{"compound": "Sn₄Se₃S", "space_group": "No. 5", "method": "DFT (r2SCAN)", "cell volume V [Å³]": 445.6, "number of formula units Z": 2}
{"compound": "Sr₂Ag₃Sn₂", "space_group": "No. 12", "method": "DFT (r2SCAN)", "cell volume V [Å³]": 367.4, "number of formula units Z": 2}
{"compound": "CaZrO3", "space_group": "R-3", "method": "DFT (r2SCAN)", "cell volume V (hexagonal axes, Z = 6) [Å³]": 409.8}
{"compound": "NdY3S6", "space_group": "P21/m", "method": "r2SCAN+rVV10", "cell volume V (20 atoms) [Å³]": 437.8}
{"compound": "WPt3Cu2", "space_group": "P4/mmm", "method": "SevenNet-0 (machine-learned potential)", "cell volume V (Z = 1) [Å³]": 86.87}
{"compound": "HgIn₄Te₃", "space_group": "No. 12", "method": "r2SCAN+rVV10", "cell volume V (32 atoms) [Å³]": 1090}
{"compound": "HfMo₂O₅", "space_group": "No. 12", "method": "DFT (r2SCAN)", "cell volume V [Å³]": 184.5, "number of formula units Z": 2, "volume per atom [Å³]": 11.53}
{"compound": "CdHgSeTe", "space_group": "No. 160", "method": "PET-MAD-S 1.6 (machine-learned potential)", "cell volume V (hexagonal axes, 12 atoms) [Å³]": 387.4, "volume per atom [Å³]": 32.28}